1. monoclinic ordered Hf0.5Ti0.5O2 [No. 14]: r2SCAN mass density 6.81 g/cc, cohesive energy 7.26 eV/atom [experiment: Hf0.5Ti0.5O2 (Pbcn): density = 7.21 g/cm³]
2. monoclinic Cd2ZrF8·6H2O [No. 15]: r2SCAN+rVV10 Cd-projected ⟨ω_ph⟩ 123 cm-1, Zr-projected ⟨ω_ph⟩ 247 cm-1, O-projected ⟨ω_ph⟩ 425 cm-1, H-projected ⟨ω_ph⟩ 1699 cm-1, F-projected ⟨ω_ph⟩ 282 cm-1
3. YAg [Cmcm]: AM05 lowest zone-centre optic mode frequency (negative when imaginary) 89.57 cm-1
4. monoclinic Bi2TlO4F [No. 12]: r2SCAN lowest zone-centre optic mode frequency (negative when imaginary) 50.81 cm-1, one-third of the trace of the high-frequency dielectric tensor 5.913, polarization-averaged long-wavelength refractive index 2.432
5. tetragonal copper aluminium ditelluride [No. 122], (110) surface: r2SCAN+rVV10 surface semilocal IP 4.99 eV, surface electron affinity (semilocal DFT) 3.31 eV
6. monoclinic Cs2Pb2STe2 [No. 12]: HSE06 electron effective mass m* 0.66 m_e
7. CoAu4Zn5 [P4/mmm]: r2SCAN density of states at the Fermi energy including spin-orbit interaction 0.21 per eV per atom
8. rhombohedral thallium scandium selenide (TlScSe2) [No. 166]: r2SCAN+rVV10 energy spacing of the two uppermost valence bands 0.95 eV
9. monoclinic Nd3Si2O8Cl [No. 15]: r2SCAN phonon free energy at 50 K 73 meV/atom, phonon free energy at 100 K 72 meV/atom, phonon free energy at 200 K 61 meV/atom, phonon free energy at 298 K 44 meV/atom, phonon free energy at 600 K -45 meV/atom, phonon free energy at 1000 K -215 meV/atom
10. tetragonal YPd6Sn intermetallic [No. 123]: r2SCAN density of states at the Fermi energy including spin-orbit interaction 0.21 per eV per atom
11. monoclinic BaTcO4Br [No. 12]: r2SCAN+rVV10 magnitude of e²qQ/h at the Tc site 11.1 MHz, highest-frequency Tc NQR line 1.83 MHz, V_zz at the Br nucleus -4.12 ×10²¹ V/m², η_Q(Br) 0.49, magnitude of e²qQ/h at the Br site 30.8 MHz, highest-frequency Br NQR line 16.0 MHz
12. orthorhombic cadmium zinc sulfide (Cd2ZnS3) [No. 44], valence-band holes: r2SCAN+SOC thermopower at 600 K for a doping level of 1e+18 cm⁻³ 680 uV/K, thermopower at 600 K for a doping level of 1e+19 cm⁻³ 482 uV/K, thermopower at 600 K for a doping level of 1e+20 cm⁻³ 292 uV/K, thermopower at 600 K for a doping level of 1e+21 cm⁻³ 127 uV/K